First-principles data

compound	space group	case	theory	result
Mg₃NiO₄	#166	-	r2SCAN+U	bulk modulus 178 GPa
stannite-type Cu₂ZnSiS₄	-	Cu_{Zn} center, under the most favorable growth conditions for the defect	r2SCAN with HSE06 band edges	formation energy with Fermi level at valence band top (charge 0) 0.10 eV; formation energy with Fermi level at valence band top (charge -1) 0.90 eV
SnGeO3	R-3	-	r2SCAN+rVV10	magnetic moment 0.00 μB/atom
C22H12S2	P1	-	r2SCAN+rVV10 shifted to the HSE06 gap	calculated onset above band gap 0.06 eV; direct absorption at 589 nm 6.1 per μm; efficiency of an ideal solar cell 0.5 μm thick by direct absorption 22.5 %
CaIn₂SnBr₆	#146	-	r2SCAN+rVV10	field gradient Vzz (Ca) 0.52 ×10²¹ V/m²; field gradient's asymmetry (Ca) 0.00; quadrupole coupling size (Ca) 0.511 MHz; highest NQR line (Ca) 0.109 MHz; field gradient Vzz (Sn) 1.44 ×10²¹ V/m²; field gradient's asymmetry (Sn) 0.00
RbKHgP	#186	-	HISS	density of states within about 0.2 eV of the Fermi level 0.604 states/eV per atom
Ba₂ZnH₆	#164	biaxially strained by +2.4% in the (0001) plane, cell otherwise fixed	DSH	calculated smallest direct gap 3.313 eV
Ba₄CaMg₃	#47	-	DFT-r2SCAN	mean Bader basin volume (Ba) 38.8 Å³; mean Bader basin volume (Ca) 41.0 Å³; mean Bader basin volume (Mg) 53.9 Å³